{"compound": "Al₃Au₄", "space_group": "I4/mmm, tetragonal", "method": "EAM (force field)", "remark": "doubtful: it relaxed to a cell whose proportions differ from the given one's by over 8%", "lowest optical phonon frequency at Γ (imaginary shown as negative) [cm-1]": 40.53}
{"compound": "Ru₅Si₄Ta", "space_group": "P4/mmm, tetragonal", "method": "r²SCAN", "remark": "doubtful", "lowest optical phonon frequency at Γ (imaginary shown as negative) [cm-1]": 22.07}
{"compound": "β-AuTi₃", "method": "LDA", "lowest optical phonon frequency at Γ (imaginary shown as negative) [cm-1]": 108.3}
{"compound": "Al₃CuRu₂", "space_group": "Cmmm, orthorhombic", "method": "PET-OMat-S (machine-learned potential)", "lowest optical phonon frequency at Γ (imaginary shown as negative) [cm-1]": 133.2}
{"compound": "STeTi", "space_group": "P3̄m1, trigonal", "system": "biaxially strained by -3% in the (0001) plane", "method": "LDA", "lowest optical phonon frequency at Γ (imaginary shown as negative) [cm-1]": 46.83}
{"compound": "Ba2CdWO6", "space_group": "I4/m", "system": "at 2 GPa", "method": "r²SCAN", "lowest optical phonon frequency at Γ (imaginary shown as negative) [cm-1]": 39.88}
{"compound": "ClTeTl₃", "space_group": "C2/m, monoclinic", "method": "r2SCAN+rVV10", "lowest optical phonon frequency at Γ (imaginary shown as negative) [cm-1]": 14.04}
{"compound": "TiSiO4", "space_group": "I-4", "method": "PBEsol", "lowest optical phonon frequency at Γ (imaginary shown as negative) [cm-1]": 25.58}
{"compound": "Ag₂LiSbTe₄", "space_group": "I4̄2m, tetragonal", "method": "PBEsol", "lowest optical phonon frequency at Γ (imaginary shown as negative) [cm-1]": 11.87}
{"compound": "InO₂Sb", "space_group": "P6₃/mmc, hexagonal", "method": "SevenNet-0 (machine-learned potential)", "lowest optical phonon frequency at Γ (imaginary shown as negative) [cm-1]": -101.2}
{"compound": "Ba₂GaPt₃", "space_group": "Pmm2, orthorhombic", "method": "PET-OMat-S (machine-learned potential)", "lowest optical phonon frequency at Γ (imaginary shown as negative) [cm-1]": 51.58}
{"compound": "zinc-blende GeSi", "space_group": "F4̄3m, cubic", "system": "under +1.2% shear between [001] and [110]", "method": "PBEsol", "lowest optical phonon frequency at Γ (imaginary shown as negative) [cm-1]": 404.1, "directionally averaged lattice thermal conductivity κL at room temperature [W/(m·K)]": 109.7, "isotropic average of the lattice thermal conductivity tensor at room temperature in the absence of isotopic disorder [W/(m·K)]": 150.2}